Calculated properties

HfTa$_2$TiSe$_8$ (space group #8), two-dimensional (2D) nanosheet, 1-layer by r2SCAN+D3(BJ) -> energy of cleavage 0.43 J/m2
Hf3Zr2S2Se8 (space group Cm), sheet, 2 layers by r2SCAN+D3(BJ) -> energy of cleavage 0.36 J/m2
ZrSnSe$_4$ (space group #13), two-dimensional (2D) nanosheet, 1-layer by r2SCAN+D3(BJ) -> energy of cleavage 0.30 J/m2
InSnTe (space group #166), two-dimensional (2D) nanosheet, thickness of 2 layers by PET-OMAD-S+D3(BJ) (machine-learned potential) -> energy of cleavage 0.48 J/m2
HfZrTaS$_6$ (space group #149), two-dimensional (2D) nanosheet, 1-layer by rVV10 -> energy of cleavage 0.41 J/m2
In2S2Se (space group R-3m), sheet, 2 layers by HSE06+D3 (remark: doubtful: the cells may differ in a second way, such as a distortion that only some of them made, so their differences needn't come from the stated change) -> energy of cleavage 0.12 J/m2
AgGaP2Se6 (space group P-31c), sheet, 1 layer by PET-OMat-S+D3(BJ) (machine-learned potential) -> energy of cleavage 0.32 J/m2
ZrTaSn$_2$Se$_8$ (space group #10), two-dimensional (2D) nanosheet, thickness of 2 layers by rVV10 (remark: doubtful: the cells may differ in a second way, such as a distortion that only some of them made, so their differences needn't come from the stated change) -> energy of cleavage 0.35 J/m2
HfPt$_2$S$_3$Se$_3$ (space group #8), two-dimensional (2D) nanosheet, thickness of 3 layers by HSE06+D3 -> energy of cleavage 0.31 J/m2
CaTlSCl (space group R3m), sheet, 1 layer by rev-vdW-DF2 -> energy of cleavage 0.32 J/m2
GeO (space group Pmn21), sheet, 1 layer by rVV10 -> energy of cleavage 0.40 J/m2
NiBi$_2$F$_8$ (space group #12), two-dimensional (2D) nanosheet, 1-layer by rVV10 (remark: not the ground state) -> energy of cleavage 0.36 J/m2
C$_3$NH$_5$Br (space group #2), two-dimensional (2D) nanosheet, 1-layer by HSE06+D3 -> energy of cleavage 0.23 J/m2
Mo$_3$Re$_2$S$_7$Te$_3$ (space group #8), two-dimensional (2D) nanosheet, 1-layer by r2SCAN+D3(BJ) -> energy of cleavage 0.46 J/m2
Te$_2$As$_2$S (space group #166), two-dimensional (2D) nanosheet, thickness of 3 layers by DFT (LDA) -> energy of cleavage 0.23 J/m2
GaSF (space group #58), two-dimensional (2D) nanosheet, thickness of 4 layers by r2SCAN+D3(BJ) -> energy of cleavage 0.42 J/m2
NbAsSe5 (space group P21/m), sheet, 1 layer by rVV10 -> energy of cleavage 0.53 J/m2
PdSe$_6$I$_2$ (space group #2), two-dimensional (2D) nanosheet, thickness of 2 layers by PET-OMat-S+D3(BJ) (machine-learned potential) -> energy of cleavage 0.46 J/m2
cadmium bromide (space group #166), two-dimensional (2D) nanosheet, thickness of 2 layers by rVV10 -> energy of cleavage 0.27 J/m2
1T-titanium disulfide, two-dimensional (2D) nanosheet, thickness of 2 layers by r2SCAN+D3(BJ) -> energy of cleavage 0.44 J/m2
Sn$_3$S$_3$Se$_2$Te (space group #8), two-dimensional (2D) nanosheet, 1-layer by r2SCAN+D3(BJ) -> energy of cleavage 0.29 J/m2
Ga$_2$TeSe (space group #62), two-dimensional (2D) nanosheet, 1-layer by PET-OMat-S+D3(BJ) (machine-learned potential) -> energy of cleavage 0.29 J/m2
W2S2SeTe (space group Cm), sheet, 1 layer by r2SCAN+D3(BJ) -> energy of cleavage 0.41 J/m2
thiodithiazyl dichloride (space group #4), two-dimensional (2D) nanosheet, 1-layer by r2SCAN+D4 -> energy of cleavage 0.24 J/m2